{"formula": "InBiTeSe", "sg": "R3m", "case": "1 + 1 superlattice", "xc": "r²SCAN", "bulk modulus B [GPa]": 32}
{"formula": "tetragonal Zn2GeTe4", "sg": "#82", "xc": "r2SCAN+rVV10", "weighted surface energy of the Wulff shape [J m⁻²]": 0.51, "relative area of the most exposed facet family in the Wulff construction [%]": 34, "flatness of the Wulff polyhedron": 1, "elongation of the Wulff polyhedron": 1.03, "equilibrium crystal shape (ECS) sphericity Ψ": 0.95, "energy of formation of a 5 nm nanocrystal [eV atom⁻¹]": -0.190}